DFT results

DFT-PBEsol predicts that Ru2Co11NiZn2 (I4/mmm) has a unit-cell volume of 348.1 Å³, a number of formula units Z of 2 and a volume per atom of 10.88 Å³. DFT-r2SCAN predicts that Sr3Se2Te (P-3m1) has a unit-cell volume of 198.2 Å³ and a number of atoms in the cell of 6. LAK predicts that LiMgPtBi (F-43m) has a unit-cell volume of 305.1 Å³, a number of atoms in the cell of 16 and a volume per atom of 19.07 Å³. PET-OMat-S (machine-learned potential) gives TiNb5CrWC4 (Pm) a unit-cell volume of 160.3 Å³, a number of atoms in the cell of 12 and a volume per atom of 13.36 Å³. PET-OMat-S (machine-learned potential) predicts that AlC6 (P6/mmm) (remark: doubtful: it relaxed to a cell whose proportions differ from the given one's by over 8%) has a unit-cell volume of 116.4 Å³ and a number of formula units Z of 1. r2SCAN+rVV10 gives SrGa2 (P6/mmm) a unit-cell volume (3 atoms) of 75.93 Å³ and a volume per atom of 25.31 Å³. DFT-r2SCAN predicts that TlGd2CuS4 (Cmcm) has a unit-cell volume of 752.6 Å³ and a number of formula units Z of 4. HSE12 predicts that Zr3Ga5 (Pmmm) has a unit-cell volume of 143.9 Å³ and a number of formula units Z of 1. DFT-r2SCAN predicts that Ba2CdS3 (P-3m1) has a unit-cell volume (6 atoms) of 169.1 Å³. DFT-PBEsol gives Cd2Zn2S3Se (P3m1) a unit-cell volume (8 atoms) of 181.5 Å³ and a volume per atom of 22.69 Å³. DFT-PBEsol gives LuBiC3N6 (R3) a unit-cell volume (hexagonal axes, Z = 3) of 537.9 Å³ and a volume per atom of 16.30 Å³. DFT-r2SCAN predicts that Na4AgAu (I422) has a unit-cell volume (12 atoms) of 307.2 Å³. DFT-PBE gives Eu2Zn2As3 (C2/m) a unit-cell volume (Z = 4) of 644.6 Å³. DFT-r2SCAN predicts that TaNiSi (R-3m) has a unit-cell volume (hexagonal axes) of 270.2 Å³ and a number of atoms in the cell of 18. DFT-PBEsol gives ZrS2 (Pnma) a unit-cell volume of 209.0 Å³, a number of atoms in the cell of 12 and a volume per atom of 17.42 Å³. DFT-r2SCAN gives Sr2In3N2 (P21/m) a unit-cell volume of 309.7 Å³ and a number of atoms in the cell of 14.